Simulation summary

DFT-r2SCAN gives La2Rh2O7 (space group Fd-3m) a shear modulus of 75.3 GPa, a Young's modulus of 199 GPa, a Poisson ratio of 0.32, a density of 6.91 g/cm³, a hydrostatic bulk modulus of 189 GPa and a universal anisotropy index of 0.07.
DFT-r2SCAN predicts that FePd9Al2 (space group P4/mmm) has a shear modulus of 57.2 GPa, a Young's modulus of 156 GPa, a Poisson ratio of 0.36, a density of 10.2 g/cm³, a hydrostatic bulk modulus of 183 GPa and a universal anisotropy index of 1.6.
DFT-r2SCAN gives VRuIr2 (space group P4/mmm) a shear modulus of 197 GPa, a Young's modulus of 493 GPa, a Poisson ratio of 0.25, a density of 16.3 g/cm³, a hydrostatic bulk modulus of 334 GPa and a universal anisotropy index of 0.77.
DFT-r2SCAN predicts that KSrBiTeO6 (space group P21) has a shear modulus of 46 GPa and a Young's modulus of 121 GPa.
r²SCAN+U gives α-MnB2O4 a shear modulus of 102 GPa and a Young's modulus of 257 GPa.
DFT-r2SCAN gives YRh2PtB (space group P4/mmm) a shear modulus of 80.3 GPa, a Young's modulus of 212 GPa, a Poisson ratio of 0.32, a density of 11.2 g/cm³, a hydrostatic bulk modulus of 197 GPa and a universal anisotropy index of 0.51.
r²SCAN+rVV10 predicts that C14H24CuN2O10S4 (space group P-1) has a shear modulus of 5.7 GPa, a Young's modulus of 15.3 GPa, a Poisson ratio of 0.35, a density of 1.79 g/cm³, a hydrostatic bulk modulus of 15.7 GPa and a universal anisotropy index of 4.9.
DFT-r2SCAN gives CuInGa2 (space group Cmcm) a shear modulus of 12.0 GPa, a Young's modulus of 34.1 GPa, a Poisson ratio of 0.42, a density of 7.52 g/cm³, a hydrostatic bulk modulus of 73.1 GPa and a universal anisotropy index of 3.2.